- Y2FeNiSi4 in Amm2: DFT (r2SCAN) number of electrons in occupied 4d states per Y atom 2.3, DOS-weighted average of E − E_F over occupied Y 4d states -2.85 eV, number of electrons in occupied 3d states per Fe atom 7.0, DOS-weighted average of E − E_F over occupied Fe 3d states -2.00 eV, number of electrons in occupied 3d states per Ni atom 8.9, DOS-weighted average of E − E_F over occupied Ni 3d states -2.61 eV
- Zr5Ge2As2 in Cmce: DFT (r2SCAN) modulus of elasticity in shear 45 GPa, Young's modulus 121 GPa
- C2H8Cl2N4NiS2 in Cc: r2SCAN+rVV10 number of electrons in occupied 1s states per H atom 0.5, occupied H 1s band center relative to the valence band maximum -8.47 eV, number of electrons in occupied 3p states per S atom 4.4, occupied S 3p band center relative to the valence band maximum -2.32 eV, number of electrons in occupied 3p states per Cl atom 5.6, occupied Cl 3p band center relative to the valence band maximum -2.55 eV
- NaTaSe2 in P-6m2: optB88-vdW enthalpy of formation -0.97 eV/atom